Simulation summary

| Crystal | Symmetry | Method | Result |
|---|---|---|---|
| Mg2ZrAu3 | P4/mmm | r2SCAN meta-GGA | occupation n_4d per Zr atom 3.2; zirconium 4d band centre (filled states only, Fermi level at zero) -2.32 eV; occupation n_5d per Au atom 9.7; gold 5d band centre (filled states only, Fermi level at zero) -5.08 eV |
| Zr2Ti5Ni2Zn | P4/mbm | r2SCAN meta-GGA | occupation n_3d per Zn atom 9.9; zinc 3d band centre (filled states only, Fermi level at zero) -7.28 eV |
| Ca2MnPd4As3 | P-4m2 | r2SCAN meta-GGA | occupation n_3d per Mn atom 5.4; manganese 3d band centre (filled states only, Fermi level at zero) -3.54 eV; occupation n_4d per Pd atom 9.3; palladium 4d band centre (filled states only, Fermi level at zero) -3.49 eV; occupation n_4s per As atom 1.7; arsenic 4s band centre (filled states only, Fermi level at zero) -11.63 eV |
| MgRhPtGa | F-43m | r2SCAN meta-GGA | occupation n_4d per Rh atom 8.6; rhodium 4d band centre (filled states only, Fermi level at zero) -2.85 eV; occupation n_5d per Pt atom 9.2; platinum 5d band centre (filled states only, Fermi level at zero) -4.23 eV; occupation n_4s per Ga atom 1.2; gallium 4s band centre (filled states only, Fermi level at zero) -7.98 eV |